DFT (r2SCAN) run on InCrO₂ in C2/m, biaxially strained by -1.5% in the (010) plane finished: net magnetic moment μ = 0.00 μ_B/atom
DFT (r2SCAN) run on SrFeCoGe2 in I-4m2 finished: net magnetic moment μ = 0.00 μ_B/atom
DFT (r2SCAN) run on CePS₄ in I4₁/acd finished: net magnetic moment μ = 0.00 μ_B/atom
r2SCAN+U run on Cu3Co(OH)6Cl2 in C2/m finished: net magnetic moment μ = 0.00 μ_B/atom